crystal	symmetry	method	remark	result
Li$_{2}$FeO$_{3}$	C2/m, no. 12	r2SCAN+U	-	unit-cell volume (Z = 4) 205.9 Å³
TiNbCd$_{2}$	P4mm, no. 99	r²SCAN	-	unit-cell volume 75.72 Å³; number of formula units Z 1
TaFeRh2	P4/mmm	HISS	doubtful: it relaxed to a cell whose proportions differ from the given one's by over 8%	unit cell volume (Z = 1) 57.21 Å³
wurtzite InAs	P6$_{3}$mc, no. 186	PET-OMat-S (machine-learned potential)	-	cell volume V 118.8 Å³; number of atoms in the cell 4
Ba$_{7}$GaBi$_{2}$O$_{2}$	I4/mmm, no. 139	GGA-PBEsol	-	cell volume V (24 atoms) 806.8 Å³
NiVO4	C2/c	r²SCAN	-	unit cell volume (Z = 4) 264.9 Å³
Sc$_{2}$CuRh$_{3}$Si$_{4}$	C222, no. 21	PET-OMat-S (machine-learned potential)	-	unit-cell volume 309.1 Å³; number of formula units Z 2
ZrW	R-3m, no. 166	r²SCAN	-	unit cell volume (hexagonal axes) 4185 Å³; number of formula units Z 105